Calculated properties

PBEsol+D3 gives AuCs3Br2 in I4/mmm a volume of the conventional unit cell of 518.3 Å³, a number of atoms in the cell of 12 and a volume per atom of 43.19 Å³.
PET-OMat-S (machine-learned potential) predicts that Zr2Pb3Se7 in I4/mmm has a volume of the conventional unit cell (Z = 2) of 695.2 Å³.
PET-OMat-S (machine-learned potential) predicts that BaBiSeS in R3m has a volume of the conventional unit cell (hexagonal axes, 12 atoms) of 375.5 Å³.
r2SCAN meta-GGA predicts that Al2ScBaO6 in R-3 has a volume of the conventional unit cell (hexagonal axes, Z = 3) of 426.1 Å³ and a volume per atom of 14.20 Å³.
vdW-DF3-opt1 predicts that Bi2SeTe2 in C2/m has a volume of the conventional unit cell (10 atoms) of 321.4 Å³.
SOGGA predicts that Y4P3Bi in Pm-3m has a volume of the conventional unit cell of 190.8 Å³ and a number of atoms in the cell of 8.
rigid-ion Morse (force field) gives SrAl2TiO6 in R32 a volume of the conventional unit cell (hexagonal axes) of 317.1 Å³ and a number of atoms in the cell of 30.
DFT-LDA predicts that hcp Pt in P63/mmc has a volume of the conventional unit cell (2 atoms) of 29.53 Å³.
HSEsol predicts that In6S7 (hexaindium heptasulfide) in P2_1/m has a volume of the conventional unit cell of 586.0 Å³ and a number of formula units Z of 2.
r2SCAN meta-GGA gives Ga2B2As3Sb in P3m1 a volume of the conventional unit cell of 154.5 Å³ and a number of atoms in the cell of 8.
r2SCAN meta-GGA gives GaAm2SbO7 in Imma a volume of the conventional unit cell (Z = 4) of 557.9 Å³ and a volume per atom of 12.68 Å³.
DFT (PBEsol) gives SbTe3 in R3m a volume of the conventional unit cell (hexagonal axes) of 359.4 Å³ and a number of formula units Z of 3.